compound	symmetry	method	remark	result
LuCoB₄ (lutetium cobalt boride)	Cmmm	r²SCAN	-	magnetic moment per formula unit 0.00 μB
Zr₃Pt₄Sb₄ (zirconium platinum antimonide)	P4̄3m	r²SCAN	-	total spin moment 0.00 μB/formula unit
Ni₅Ag intermetallic	P4/mmm	r²SCAN	another spin order may be lower	net magnetic moment 3.56 μB per formula unit
Zn(OH)F	Cmc2₁	r²SCAN	-	total spin moment 0.00 μB/formula unit
EuReH₉ (europium rhenium hydride)	P6₃/mmc	r²SCAN	-	total magnetic moment per formula unit 7.00 μB
Sr₂PdPt intermetallic	Fm3̄m	PBE	-	magnetic moment 0.00 μB per formula unit
Co₄Fe intermetallic	R3̄m	PBEsol	-	magnetic moment 8.84 μB per formula unit
Fe₂Co₅Si (iron cobalt silicide)	Pbam	r²SCAN	-	net moment 13.19 μB/formula unit